DFT results

formula & symmetry & method & wavelength (dip in reflectance) [nm] & reflectance (dip in reflectance) [%] \\
\hline
cubic Mg2PdAg & Fm-3m, cubic & r²SCAN & 510 & 50 \\
tetragonal Ti2NiZn & P4/mmm, tetragonal & r²SCAN & 460 & 46 \\
MgIrSi2 & Cmcm & r²SCAN & 630 & 38 \\
CrMn & Pm-3m & r²SCAN & 580 & 35 \\
hexagonal ScNi6Ge6 & P6/mmm, hexagonal & r²SCAN & 390 & 42 \\
orthorhombic MgBi3 & Imm2, orthorhombic & r2SCAN+rVV10 & 690 & 68 \\
La6RuIr2Br3 & C2/m & r2SCAN+rVV10 & 550 & 31 \\
tetragonal Zr10MoBi5 & I422, tetragonal & r²SCAN & 410 & 42 \\
orthorhombic BaAgAl2 & Cmcm, orthorhombic & r²SCAN & 540 & 46 \\
tetragonal Ti2MoTc3 & P4/mmm, tetragonal & r²SCAN & 490 & 56 \\
hexagonal Sc2ZrGa6 & P6/mmm, hexagonal & r²SCAN & 620 & 51 \\